DFT results

When the tetragonal CuBSe2 (110)/rhombohedral Sb2Te3 (0001) interface is calculated with r2SCAN+rVV10, the W_sep is 0.255 J m-2, the d_min (film–substrate) is 3.49 Å and the interfacial dipole is -0.0681 eV. We ran r2SCAN+rVV10 on Rh(111) on MgGa2O4(001) (spinel structure) (remark: this method failed a lab check: a work of adhesion's change between two substrates) and found that its W_sep is 1.11 J m-2, its work of adhesion (capped at twice the metal surface energy) is 1.11 J m-2 and its contact angle (CA) is 126 °. When P42/mnm Ti2N(111) on R-3m Ba3V2O8(01-15) is calculated with r2SCAN+rVV10 (remark: this method failed a lab check: work of separation), the W_sep is 2.05 J m-2. When the cubic InP (110)/2H-AgAlO2 (10-10) interface is calculated with r2SCAN+rVV10, the W_sep is 0.691 J m-2, the d_min (film–substrate) is 2.25 Å and the interfacial dipole is 0.388 eV. When Fm-3m Ag(111) on P-62m Pt2Ge(11-21) is calculated with r2SCAN+rVV10, the W_sep is 2.44 J m-2, the d_min (film–substrate) is 2.71 Å and the contact potential is -0.633 eV. We ran r2SCAN+rVV10 on the monoclinic Y2SiO5 (10-1)/trigonal Pr2O2S (0001) interface and found that its W_sep is 1.03 J m-2, its d_min (film–substrate) is 2.20 Å and its interfacial dipole is 0.73 eV. When the MAX-phase Ti2AlN (10-10)/monoclinic ZrSe3 (001) interface is calculated with r2SCAN+rVV10 (remark: this method failed a lab check: work of separation), the W_sep is 1.21 J m-2. When the ReB2 (10−10)–Li (110) interface is calculated with r2SCAN+rVV10, the W_sep is 3.14 J m-2, the work of adhesion (capped at twice the metal surface energy) is 1.10 J m-2, the contact angle (CA) is 0 ° and the equilibrium interface separation d_eq is 1.66 Å.